DFT results

At the r2SCAN+rVV10 level, spinel MgY2Se4 shows a ⟨q_Bader⟩(Y) of 1.98 e, a ⟨q_Bader⟩(Mg) of 1.66 e and a ⟨q_Bader⟩(Se) of -1.41 e.